compound & functional & result \\
\hline
P3221 SiO2(10-10) on R-3 ZnPdF6(01-12) & r2SCAN+rVV10 & shortest distance across 1.60 Å \\
I4/m Nb4N5(100) on C2/m AlNbO4(001) & r2SCAN+rVV10 & shortest distance across 1.95 Å; interface dipole -0.41 eV \\
Pmmn Ag$_3$Sn(001)/P4$_2$/mnm NiF$_2$(100) stack & r2SCAN+rVV10 & shortest distance across 2.48 Å; interface dipole -0.81 eV \\
Pm$\bar{3}$m SrMg(100)/P$\bar{4}$m2 Ga$_2$AsP(100) [zincblende (110)] stack & r2SCAN+rVV10 & shortest distance across 2.51 Å; interface dipole -1.15 eV \\